DFT results

## C15H12Br2O3 (No. 2)
r2SCAN+rVV10 results
unit cell volume: 685.4 Å³
number of formula units Z: 2

## Sr2ZnSn2OS6 (P-421m)
r2SCAN+D3 results
cell volume V: 588.2 Å³
number of atoms in the cell: 24